Crystal; Space group; Theory; Result
Co₃Pr₄O₁₀; P2₁/c; r2SCAN+U; cell volume V (34 atoms) 418.9 Å³
Sn₂Ni₉V; P4/mmm; DFT (r2SCAN); cell volume (Z = 1) 143.6 Å³
ordered In₀.₅Ga₀.₅Sb; Pmc2₁; PET-OMat-S+D3(BJ) (machine-learned potential); "unit cell volume 254.6 Å³; number of atoms in the cell 8"
BeLiAs; P4/nmm; DFT (r2SCAN); "volume of the conventional unit cell 86.52 Å³; number of atoms in the cell 6"
Ni2Pt9CuZn3Al; P4/mmm; DFT (r2SCAN); "volume of the conventional unit cell 224.8 Å³; number of formula units Z 1; volume per atom 14.05 Å³"
ZnSiO3; R3c; DFT (r2SCAN); "cell volume V (hexagonal axes) 251.1 Å³; number of formula units Z 6"
CaMgSn; P63mc; DFT (r2SCAN); unit cell volume (6 atoms) 160.5 Å³
ZnGa4; P4/nbm; AM05; "conventional cell volume (10 atoms) 176.4 Å³; volume per atom 17.64 Å³"
InCuCo; I4mm; hybrid DFT (HSE06); cell volume (Z = 2) 83.70 Å³
TaBGe₂; P3m1; rSCAN; volume of the unit cell (Z = 1) 68.61 Å³
CuPr₂Ge₆H₄; C2/m; DFT (r2SCAN); conventional cell volume (52 atoms) 886.1 Å³
CeCo3B2; P6/mmm; optB86b-vdW; "volume of the conventional unit cell 65.46 Å³; number of atoms in the cell 6"
ordered Sn₀.₇₅Ge₀.₂₅O₂; Immm; rigid-ion Morse (force field); volume of the unit cell (24 atoms) 271.4 Å³
Ca₂BaSb₂; P3̄m1; PET-OMat-S (machine-learned potential); "volume of the unit cell 198.0 Å³; number of atoms in the cell 5; volume per atom 39.59 Å³"
C₁₈H₁₀Br₂N₂O₄; P2₁/c; rVV10; unit cell volume (Z = 2) 794.6 Å³
Y₈C₃I₉; C2/m; r2SCAN+rVV10; unit cell volume (40 atoms) 1166 Å³